Simulation summary

formula	symmetry	system	functional	remark	result
hexagonal Li3La3HgTl2	No. 189	-	DFT-r2SCAN	-	max. atomic moment 0.11 μ_B; net magnetization 0.08 T; unsigned degree of spin polarisation at EF 3 %; lowest energy among non-FM spin configurations, referenced to FM 8 meV per magnetic atom
alpha-quartz GeO2	-	-	r2SCAN+rVV10	-	magnetic moment 0.00 μ_B/atom
hexagonal NaTe	No. 194	-	r2SCAN+rVV10, from the optical spectrum	-	Drude plasma energy ħω_p 5.33 eV
tetragonal Hf2Si	No. 140	-	DFT-r2SCAN	-	magnetic moment 0.00 μ_B/atom
cubic W7Ta	No. 200	-	EAM (force field)	-	cell volume per atom 16.6 Å³ per atom
Cu2SnBr6	C2/m	-	r2SCAN+rVV10	-	cell volume per atom 28.1 Å³ per atom
monoclinic Li2NiFe3F12	No. 3	transition: Curie	r2SCAN+U fit to orders, Monte Carlo	-	Curie temperature from exchange parameters fitted to energies of magnetic configurations 80 K
tetragonal Y3Tl4Ge	No. 140	-	DFT-r2SCAN	-	crystal density 9.36 g cm⁻³; E_compound − E_competing phases 50 meV per atom; crystal binding energy relative to isolated atoms 3.56 eV per atom; DOS at the Fermi level 0.37 per eV per atom
orthorhombic MoI2F6	No. 42	-	optB86b-vdW	-	magnetic moment 0.00 μ_B/atom
cubic SrFe3O4	No. 223	-	r2SCAN+U	-	crystal density 5.33 g cm⁻³; E_compound − E_competing phases 100 meV per atom
tetragonal Ni5GaSb	No. 123	-	DFT-r2SCAN	-	crystal density 8.89 g cm⁻³; E_compound − E_competing phases 47 meV per atom; crystal binding energy relative to isolated atoms 4.28 eV per atom; DOS at the Fermi level 0.34 per eV per atom
InBPSb	R3m	-1.5% biaxial strain in the (0001) plane	DFT-PBEsol	-	bulk modulus B 85 GPa
hexagonal GaRhO3	No. 194	-	DFT-r2SCAN	-	crystal density 7.05 g cm⁻³; E_compound − E_competing phases -12 meV per atom; crystal binding energy relative to isolated atoms 4.86 eV per atom
AgMgPdSn	F-43m	on the lattice of LiMgPdSn	DFT (LDA)	without LO-TO splitting	highest phonon wavenumber at q = 0 (without LO–TO splitting) 252 1/cm
NaZrHO2	P4mm	-	r2SCAN+rVV10	-	crystal density 3.66 g cm⁻³; E_compound − E_competing phases 177 meV per atom; crystal binding energy relative to isolated atoms 5.25 eV per atom
tetragonal CuSnO2	No. 99	2D sheet, 3-layer	PBE+D3(BJ)	doubtful	electron work function 5.17 eV